DFT results

Compound & Symmetry & Case & Functional & Remark & Result \\
\hline
orthorhombic BiMg$_2$VO$_6$ & Cmcm, no. 63 & (110)-oriented surface, terminated by MgO over 2 O, from the bulk band edges & DFT-HSE06 & - & surface ionisation energy 7.2 eV \\
orthorhombic CsCr$_3$O$_8$ & Pnma, no. 62 & - & r2SCAN+U & - & computed energy band gap 1.9 eV \\
tetragonal Zr$_4$AlGe & P4/mcc, no. 124 & - & DFT-r2SCAN & - & unscreened free-carrier plasma energy ħω_p 3.50 eV; lowest bare plasma energy over all polarisations 3.10 eV; ħω of the lowest plasmon 16.88 eV; total solar absorptance of an opaque surface 44 %; fraction of daylight transmitted by a 10-nm-thick film 25 %; spectral extent of optical hyperbolicity 0.00 eV \\
La2Ni3 on diamond(111) & - & - & r2SCAN with HSE06 band edges & this method failed its lab check & electron Schottky barrier 4.02 eV; hole Schottky barrier 1.27 eV \\
orthorhombic ScPt$_2$Ge & Cmcm, no. 63 & - & DFT-r2SCAN & - & NN Pt–Ge separation 2.50 Å; NN Sc–Ge separation 2.87 Å \\
SrLaAgTe2Se & Cmcm & - & r2SCAN+rVV10 & - & mass-specific isochoric heat capacity at 298 K 0.219 J/g·K \\
tetragonal Ba$_3$LaO$_4$ & I4/mmm, no. 139 & - & DFT-r2SCAN & - & absorption cross section per unit volume of a small sphere in water from 400 to 700 nm 3.8 μm²/μm³; absorption cross section per unit volume of a small sphere in water from 700 to 1350 nm 37 μm²/μm³ \\
AgTlSSe & I212121 & - & PET-OMAD-S (machine-learned potential) & - & mean atomic volume 27 A^3/atom \\
cobaltaustinite (CaCo(AsO$_4$)(OH)) & - & - & DFT-HSE06 & - & highest Co on-site moment magnitude within atom-centered spheres 2.57 μB \\
tetragonal BaIn$_2$Ga$_2$ & I4/mmm, no. 139 & at 2 GPa & PET-OMat-S (machine-learned potential) & without LO-TO splitting & highest-frequency Γ mode without LO–TO splitting 205 cm⁻¹ \\
tetragonal AgCuHgSiS$_4$ & I$\bar{4}$, no. 82 & - & DFT-r2SCAN & signs depend on the cell's orientation & piezoelectric charge constant (d$_{14}$) 20.6 pC/N; piezoelectric charge constant (d$_{15}$) -5.5 pC/N; piezoelectric charge constant (d$_{31}$) -1.6 pC/N; piezoelectric charge constant (d$_{36}$) 0.9 pC/N \\
trigonal Sr$_9$Sn$_3$O$_2$ & P$\bar{3}$m1, no. 164 & (10$\bar{1}$0)-oriented surface, terminated by a half-occupied layer of Sr over SrSnO, 2 Sr and SrSn & DFT-r2SCAN & - & work function 2.4 eV \\
D022 TaAl$_3$ & - & Ti atom occupying an Al lattice site (site 1 of 2), 2.08% Ti-doped & DFT-PBEsol & - & average DOS within approximately ±0.4 eV of the Fermi level 0.231 states/eV per atom \\
rhombohedral Y$_2$(CN$_2$)$_3$ & R$\bar{3}$c, no. 167 & N self-interstitial & r2SCAN with HSE06 band edges & further charges may be stable & 0–0 transition energy for electron capture starting from charge state 0 2.94 eV; Franck-Condon shift d$_{FC}$ for capture of an electron by a center of charge 0 2.14 eV \\
tetragonal Ba$_2$Cu$_2$Cm$_2$Ti$_2$O$_{11}$ & P4/mmm, no. 123 & - & r2SCAN+U & - & size of the spin moment per copper atom with spin-orbit interaction included 0.59 μB \\
NbV3S12 & P1 & - & vdW-DF2 & - & magnetic moment 0.0 Bohr magnetons per atom \\
NdB6 & Pm-3m & - & DFT-r2SCAN & - & g(E$_F$) 0.10 per eV per atom \\
Mg2ZnO3 & Cmc21 & - & DFT-HSE06 & - & computed minimum direct band gap 4.30 eV \\
monoclinic Sc$_3$Sb$_2$O$_2$ & C2/m, no. 12 & - & DFT-r2SCAN & - & principal component of the electric field gradient at the antimony site 27.3 ×10²¹ V/m²; EFG asymmetry parameter η at the Sb site 0.48; magnitude of e²qQ/h at the Sb site 358 MHz; highest-frequency Sb NQR line 103 MHz; principal component of the electric field gradient at the oxygen site -1.01 ×10²¹ V/m²; EFG asymmetry parameter η at the O site 0.67 \\
Cs2RbLaBr6 & P21/c & - & r2SCAN+rVV10 & - & hull distance 38 meV/atom; energy of cohesion 3.69 eV atom⁻¹; crystallographic density D$_x$ 3.81 g/cm^3 \\
Mg2GeSe4 & Pnma & - & r2SCAN+rVV10 & - & mean atomic volume 24 A^3/atom \\
Sr4SiP4 & P42/nmc & at 300 K & r2SCAN+rVV10 & - & phonon frequency below which 50% of the heat is carried 40 cm⁻¹; phonon frequency below which 90% of the heat is carried 89 cm⁻¹ \\
orthorhombic HgSnS & Cmcm, no. 63 & - & r2SCAN+rVV10 & metallic, and in good metals electrons carry most of the heat & Pugh's ratio B/G 2.56; longitudinal sound velocity v$_L$ 2.35 km s⁻¹; transverse elastic wave velocity v$_t$ 1.19 km s⁻¹; v$_m$ 1.34 km s⁻¹; Debye temperature 134 K; minimal lattice thermal conductivity (k$_{min}$) 0.30 W/m·K \\
tetragonal Pd$_3$Al & P4/mbm, no. 127 & neutral H at an interstitial site, 32-atom simulation cell & DFT-HSE06 & - & average DOS within approximately ±0.4 eV of the Fermi level 0.324 states/eV per atom \\